CrRbCl3 [Cc] / r2SCAN+U / density 3.08 g/cm³ / energy above competing phases -8 meV/atom
CdSrNa2Sb2 [Pmc2_1] / r2SCAN+rVV10 / density 4.66 g/cm³ / energy above competing phases -31 meV/atom / cohesive energy 2.62 eV/atom
Li2Ni2O3 [Pmmm] / r2SCAN / density 4.61 g/cm³ / energy above competing phases 107 meV/atom / cohesive energy 4.43 eV/atom
BaAuSb [P63/mmc] / HSE06 / density 8.10 g/cm³ / energy above competing phases -130 meV/atom
cubic Na3SbSe4 / r2SCAN+rVV10 / density 4.11 g/cm³ / energy above competing phases -3 meV/atom / cohesive energy 3.00 eV/atom
OsLu3C4 [Immm] / r2SCAN / density 12.33 g/cm³ / energy above competing phases 68 meV/atom / cohesive energy 6.88 eV/atom / states at Fermi level 0.27 per eV per atom
CaCu2Si2 [I4/mmm] / r2SCAN / density 4.62 g/cm³ / energy above competing phases -35 meV/atom / cohesive energy 4.27 eV/atom / states at Fermi level 0.29 per eV per atom
Al3CuMg3Si2 [P-62m] / r2SCAN / density 3.00 g/cm³ / energy above competing phases 37 meV/atom / cohesive energy 3.37 eV/atom / states at Fermi level 0.29 per eV per atom
RaAsS3 [C2/m] / r2SCAN+rVV10 / density 4.72 g/cm³ / energy above competing phases 11 meV/atom / cohesive energy 3.93 eV/atom
PtKCsP2 [Cmcm] / r2SCAN+rVV10 / density 5.15 g/cm³ / energy above competing phases -12 meV/atom / cohesive energy 3.67 eV/atom
CrTlOF2 [P4/mmm] / r2SCAN / density 7.97 g/cm³ / cohesive energy 4.21 eV/atom
ZnCsCl3 [Pm-3m] / r2SCAN+rVV10 / density 4.11 g/cm³ / energy above competing phases 46 meV/atom / cohesive energy 3.09 eV/atom
Ruddlesden-Popper TiSr2O4 / r2SCAN / density 5.01 g/cm³ / energy above competing phases -11 meV/atom [measured: density 4.7 g/cm³]
GeH4 [I4_1/amd] / r2SCAN+rVV10 / density 2.98 g/cm³ / energy above competing phases 384 meV/atom / cohesive energy 2.30 eV/atom / states at Fermi level 0.12 per eV per atom
MnCr5B4 [P4/m] / PBE / density 6.68 g/cm³ / energy above competing phases 7 meV/atom / cohesive energy 5.39 eV/atom / states at Fermi level 0.68 per eV per atom
InCu3Pd4 [I4/mmm] / r2SCAN / density 10.69 g/cm³ / energy above competing phases 1 meV/atom / cohesive energy 4.11 eV/atom / states at Fermi level 0.25 per eV per atom
Rh2SrSb2 [P4/nmm], treated as non-magnetic / r2SCAN / density 8.06 g/cm³ / cohesive energy 4.34 eV/atom / states at Fermi level 0.67 per eV per atom
AlGaO3 [Pna2_1] / r2SCAN / density 5.00 g/cm³ / energy above competing phases 27 meV/atom / cohesive energy 5.66 eV/atom
Ta2CuS4 [R3m] / r2SCAN / density 7.31 g/cm³ / energy above competing phases 24 meV/atom / cohesive energy 5.57 eV/atom / states at Fermi level 0.31 per eV per atom
USrRa4O8 [P1] / r2SCAN / density 7.55 g/cm³ / energy above competing phases 97 meV/atom / cohesive energy 5.53 eV/atom
In2Mg2Li [C2/m] / r2SCAN / density 4.35 g/cm³ / energy above competing phases 43 meV/atom / cohesive energy 2.14 eV/atom / states at Fermi level 0.32 per eV per atom
Mn4B3 [C2/c] / PBE / density 6.98 g/cm³ / energy above competing phases 86 meV/atom / cohesive energy 5.27 eV/atom / states at Fermi level 0.85 per eV per atom
AgTlCs2Br6 [Fm-3m] / r2SCAN+rVV10 / density 5.21 g/cm³ / energy above competing phases -7 meV/atom / cohesive energy 2.81 eV/atom / states at Fermi level 0.15 per eV per atom
OsMnSr2O6 [P4/m] / r2SCAN / density 7.18 g/cm³ / energy above competing phases 9 meV/atom / cohesive energy 5.51 eV/atom / states at Fermi level 0.11 per eV per atom